Heusler GaCo$_2$Fe by r2SCAN+rVV10 => density of electronic states g(E) within roughly 0.2 eV on either side of the Fermi level 0.385 states/eV per atom, mean magnitude of the group velocity on the Fermi surface 5.007 10⁵ m/s, electron spin polarization in an energy window around E$_F$ -4.10 %, largest local magnetic moment (spin contribution) 2.914 μB
Pb (I4/mmm) by HSE06 hybrid DFT => density of electronic states g(E) within roughly 0.2 eV on either side of the Fermi level 0.477 states/eV per atom, mean magnitude of the group velocity on the Fermi surface 15.80 10⁵ m/s
Ti3MoIn2 (Cmmm) by DFT-LDA => density of electronic states g(E) within roughly 0.2 eV on either side of the Fermi level 0.494 states/eV per atom
K$_3$O$_4$F (I4/mmm) by GGA-PBEsol => density of electronic states g(E) within roughly 0.2 eV on either side of the Fermi level 1.217 states/eV per atom